DFT-r2SCAN gives Al4 Au4 Sr3 [Immm] a unit-cell volume (Z = 2) of 489.5 Å³.

DFT-PBEsol gives MgLaAlO4 [I4mm] a volume of the conventional unit cell of 165.8 Å³, a number of atoms in the cell of 14 and a volume per atom of 11.84 Å³.

DFT-r2SCAN gives PbBiO(PO4) [P-1] a cell volume (Z = 2) of 244.3 Å³ and a volume per atom of 15.27 Å³.

DFT-r2SCAN gives MnGaAl [P42/mmc] a conventional cell volume of 97.74 Å³, a number of atoms in the cell of 6 and a volume per atom of 16.29 Å³.

DFT-r2SCAN predicts that ordered inverse spinel Zn₂SnO₄ [P4₃22] has a unit cell volume (Z = 4) of 324.8 Å³ and a volume per atom of 11.60 Å³.

DFT-HSE06 predicts that Cs4ZnAs2 [R-3m] has a cell volume (hexagonal axes, 21 atoms) of 979.8 Å³.

DFT-PBE predicts that As1 In2 P1 [P3m1] has a cell volume of 111.3 Å³ and a number of formula units Z of 1.

DFT-r2SCAN gives Mn1 Rh1 Zn2 [Fm3̄m] a cell volume (16 atoms) of 217.8 Å³.